{"formula": "Hf/CdSe(10-10) contact", "xc": "r²SCAN with HSE06 band edges", "remark": "this method failed a lab check: a barrier's change between two contacts on one III–V crystal; this method failed a lab check: a barrier's change between two nitrides or other such compounds on Si or Ge", "n-type SBH [eV]": 0.08, "p-type SBH [eV]": 1.33}